{"formula": "RuO(NO₃)₂", "sg": "P4bm", "xc": "r2SCAN+rVV10", "density [g/cm³]": 3.25, "E_hull (compound itself excluded from the hull) [meV/atom]": -9, "E_coh per atom [eV/atom]": 4.15}
{"formula": "MgBeGe2AsP3", "sg": "P1", "xc": "PBEsol", "density [g/cm³]": 3.574, "mean nearest-neighbour distance [Å]": 2.276, "unit-cell parameter a [Å]": 5.438, "unit-cell edge length b [Å]": 5.475, "lattice parameter c [Å]": 6.610, "average distance d_avg from P to the 4 nearest atoms [Å]": 2.340}
{"formula": "Zr3S3SeTe2", "sg": "Cm", "xc": "r2SCAN+D3(BJ)", "density [g/cm³]": 4.924, "mean nearest-neighbour distance [Å]": 2.653, "unit-cell parameter a [Å]": 6.392, "unit-cell edge length b [Å]": 11.06, "lattice parameter c [Å]": 6.960, "angle β between the conventional lattice vectors a and c [deg]": 105.1}
{"formula": "Cu₄Al₃", "sg": "Cmcm", "xc": "r2SCAN", "density [g/cm³]": 6.28, "E_hull (compound itself excluded from the hull) [meV/atom]": 8, "E_coh per atom [eV/atom]": 4.00, "DOS at EF [per eV per atom]": 0.21, "experiment": "Cu4Al3 (ζ): density = 5.6 g/cm³"}
{"formula": "a-SnO₂-ZnO-Ga₂O₃-ZrO₂ (molar ratio 50:23.3:11.1:15.6)", "xc": "r2SCAN+rVV10", "remark": "a learned potential made the glass", "density [g/cm³]": 6.08}
{"formula": "CePt2B2C", "sg": "I4/mmm", "xc": "r2SCAN+rVV10", "density [g/cm³]": 11.91, "E_hull (compound itself excluded from the hull) [meV/atom]": 3, "E_coh per atom [eV/atom]": 6.86, "DOS at EF [per eV per atom]": 0.47}
{"formula": "Ca₂LaN", "sg": "I4/mmm", "xc": "r2SCAN", "density [g/cm³]": 3.48, "E_hull (compound itself excluded from the hull) [meV/atom]": 130, "E_coh per atom [eV/atom]": 3.86, "DOS at EF [per eV per atom]": 0.77}
{"formula": "a-Hf₀.₇₇Si₀.₁₅Zr₀.₀₈O₁.₄₁N₀.₄", "xc": "r2SCAN+rVV10", "remark": "a learned potential made the glass", "density [g/cm³]": 8.13}